Q: What does r²SCAN give for ordered Mg0.5Zn2.5Pt [Immm, No. 71]?
A: The L* is 84, the color coordinate a* is 0.00, the CIELAB yellow-blue coordinate b* is 8 and the CIELAB chroma C* is 8.

Q: What does r²SCAN give for Al2Y5As [I4/mcm, No. 140]?
A: The L* is 74, the color coordinate a* is 0.00, the CIELAB yellow-blue coordinate b* is 8 and the CIELAB chroma C* is 8.

Task: estimate the r²SCAN result for Al2Fe [Fd-3m, No. 227].
Answer: L* 77, color coordinate a* 0.00, CIELAB yellow-blue coordinate b* 6 and CIELAB chroma C* 6

Task: estimate the r2SCAN+rVV10 result for ZrI3 [P63/mcm, No. 193].
Answer: L* 49, color coordinate a* 1, CIELAB yellow-blue coordinate b* -12 and CIELAB chroma C* 12